DFT results

Compound  Symmetry  Functional  Result
CsZr2(PO4)3  R-3c  r²SCAN  rms displacement at 298 K (Cs, c) 0.080 Å; rms displacement at 298 K (Cs, perpendicular to c) 0.170 Å; rms displacement at 298 K (Zr, c) 0.059 Å; rms displacement at 298 K (Zr, perpendicular to c) 0.067 Å; rms displacement at 298 K (P, c) 0.066 Å; rms displacement at 298 K (P, perpendicular to c) 0.072 Å
Y₅Nb₂O₁₂  C2/m  r²SCAN  rms displacement at 298 K (Y, a) 0.064 Å; rms displacement at 298 K (Y, b) 0.068 Å; rms displacement at 298 K (Y, c) 0.065 Å; rms displacement at 298 K (Nb, a) 0.059 Å; rms displacement at 298 K (Nb, b) 0.079 Å; rms displacement at 298 K (Nb, c) 0.065 Å
Ba₃CaPdO₆  R3̄c  r²SCAN  rms displacement at 298 K (Ba, c) 0.081 Å; rms displacement at 298 K (Ba, perpendicular to c) 0.079 Å; rms displacement at 298 K (Ca, c) 0.068 Å; rms displacement at 298 K (Ca, perpendicular to c) 0.077 Å; rms displacement at 298 K (Pd, c) 0.057 Å; rms displacement at 298 K (Pd, perpendicular to c) 0.061 Å
ordered TlTe₀.₅S₁.₅  Pnma  r²SCAN+rVV10  rms displacement at 298 K (S, a) 0.156 Å; rms displacement at 298 K (S, b) 0.136 Å; rms displacement at 298 K (S, c) 0.146 Å
lanarkite (Pb₂O(SO₄))  -  r²SCAN  rms displacement at 298 K (O, a) 0.145 Å; rms displacement at 298 K (O, b) 0.171 Å; rms displacement at 298 K (O, c) 0.164 Å
TlNbOBr₄  C2  r²SCAN+rVV10  rms displacement at 298 K (Tl, a) 0.241 Å; rms displacement at 298 K (Tl, b) 0.150 Å; rms displacement at 298 K (Tl, c) 0.157 Å; rms displacement at 298 K (Nb, a) 0.129 Å; rms displacement at 298 K (Nb, b) 0.078 Å; rms displacement at 298 K (Nb, c) 0.110 Å
SrLaAsSe  R3m  r²SCAN+rVV10  rms displacement at 298 K (Sr, c) 0.091 Å; rms displacement at 298 K (Sr, perpendicular to c) 0.095 Å; rms displacement at 298 K (La, c) 0.087 Å; rms displacement at 298 K (La, perpendicular to c) 0.083 Å; rms displacement at 298 K (As, c) 0.091 Å; rms displacement at 298 K (As, perpendicular to c) 0.086 Å
Na₂LiAlP₂  Cmce  r²SCAN  rms displacement at 298 K (Al, a) 0.083 Å; rms displacement at 298 K (Al, b) 0.092 Å; rms displacement at 298 K (Al, c) 0.085 Å; rms displacement at 298 K (P, a) 0.087 Å; rms displacement at 298 K (P, b) 0.092 Å; rms displacement at 298 K (P, c) 0.090 Å
SrCaMgBi₂  Cmc2₁  r²SCAN+rVV10  rms displacement at 298 K (Mg, a) 0.106 Å; rms displacement at 298 K (Mg, b) 0.116 Å; rms displacement at 298 K (Mg, c) 0.131 Å; rms displacement at 298 K (Bi, a) 0.093 Å; rms displacement at 298 K (Bi, b) 0.105 Å; rms displacement at 298 K (Bi, c) 0.122 Å
TlCuZrSe₃  Cmcm  r²SCAN  rms displacement at 298 K (Zr, a) 0.091 Å; rms displacement at 298 K (Zr, b) 0.112 Å; rms displacement at 298 K (Zr, c) 0.117 Å; rms displacement at 298 K (Se, a) 0.094 Å; rms displacement at 298 K (Se, b) 0.105 Å; rms displacement at 298 K (Se, c) 0.099 Å
Ag3VSe2S2  Cmm2  r²SCAN+rVV10  rms displacement at 298 K (Se, a) 0.148 Å; rms displacement at 298 K (Se, b) 0.167 Å; rms displacement at 298 K (Se, c) 0.163 Å; rms displacement at 298 K (S, a) 0.168 Å; rms displacement at 298 K (S, b) 0.140 Å; rms displacement at 298 K (S, c) 0.155 Å
ZnNi₄O₅  Immm  r²SCAN+U  rms displacement at 298 K (O, a) 0.070 Å; rms displacement at 298 K (O, b) 0.070 Å; rms displacement at 298 K (O, c) 0.070 Å